| Compound | Space group | Theory | Result |
|---|---|---|---|
| Sc2GeSe | R-3m | r2SCAN+D3(BJ)+SOC | volume of the unit cell (hexagonal axes) 246.0 Å³; number of formula units Z 3; volume per atom 20.50 Å³ |
| MnNi3 | Pmmm, no. 47 | PBE | cell volume (Z = 1) 45.88 Å³; volume per atom 11.47 Å³ |
| zinc blende HgSe | F-43m, no. 216 | PBEsol | conventional cell volume (Z = 4) 232.1 Å³ |
| AuCu3-type UGe3 | Pm-3m | r2SCAN+rVV10 | unit-cell volume 74.68 Å³; number of formula units Z 1 |